Simulation summary

DFT (r2SCAN) gives a Ge2InLa2(110) slab (P4/mbm) (top layer Ge, then La2Ge2) a work function φ of 3.95 eV. DFT (r2SCAN) predicts that a GaPSr(101) slab (Pnma) has a work function φ of 3.20 eV. DFT (r2SCAN) predicts that an Al2Ti(131) slab (Cmmm) has a work function φ of 4.47 eV. DFT (r2SCAN) predicts that a Mo2Nb2W3(10-11) slab (R-3m) (top layer Nb, then Mo) has a work function φ of 3.74 eV. DFT (r2SCAN) gives a Cd6In(102) slab (P4/mmm) a work function φ of 3.90 eV. DFT (r2SCAN) predicts that a C2N3Ti8(01-15) slab (R-3m) has a work function φ of 3.41 eV. DFT (r2SCAN) gives a BiGd3O3(100) slab (C2/m) a work function φ of 2.26 eV. DFT (r2SCAN) predicts that the (10-12) surface of V2OsC (P63/mmc) has a work function φ of 4.20 eV. DFT (LDA) gives a (100) film of MgS3Y2 (approximately 8 Å thick, {110} in cubic notation) a work function φ of 3.22 eV. DFT (r2SCAN) gives a scandium monogermanide(111) slab (Cmcm) a work function φ of 4.15 eV. DFT (r2SCAN) gives a BaGa2Si2Sr(10-10) slab (P-3m1) (top layer half a plane of BaSr, then GaSi) a work function φ of 2.40 eV. DFT (r2SCAN) predicts that the (0001) surface of Zr2Fe3Ge (P63/mmc) has a work function φ of 3.64 eV. DFT (r2SCAN) predicts that a N2SeU2(0001) slab (P-3m1) (top layer U, then N) has a work function φ of 2.63 eV. DFT (r2SCAN) gives a BaMn2O5Y(001) slab (P4/mmm) (top layer Mn, then 2 O) a work function φ of 3.10 eV. hybrid DFT (HSE06) predicts that an Ag3AlZn3(0001) slab (P6_3/m) (film 4.4 angstroms in thickness) has a work function φ of 4.19 eV. DFT (r2SCAN) gives a CoInMn2(011) slab (Imm2) (top layer Mn, then Mn and Co) a work function φ of 3.80 eV. DFT (PBEsol) gives a BBe3Cu2(11-20) slab (R-3m) a work function φ of 4.43 eV. DFT (r2SCAN) gives an Al8Fe4Gd(101) slab (I4/mmm) (top layer GdFe2Al2, then Al) a work function φ of 3.72 eV. DFT (r2SCAN) gives a BMg2(0001) slab (R3m) (top layer Mg, then Mg and 2 B) a work function φ of 4.01 eV. DFT (r2SCAN) predicts that a Mn3RuSc2(110) slab (C2/m) (top layer Sc, then Mn2Ru) has a work function φ of 2.70 eV. DFT (r2SCAN) gives an AuMg2Pd3(100) slab (Cmmm) a work function φ of 4.29 eV. SG4 predicts that the (100) surface of Ni6SiS2 (I4mm) (6.9 Å film) has a work function φ of 4.65 eV. DFT (r2SCAN) predicts that a Fe4NdSb12 skutterudite(111) slab (top layer Fe (out of 4 Fe), then 3 Sb (out of NdSb6) and 3 Sb) has a work function φ of 4.30 eV. DFT (r2SCAN) gives a CeRhZn2(010) slab (Cmcm) a work function φ of 2.81 eV.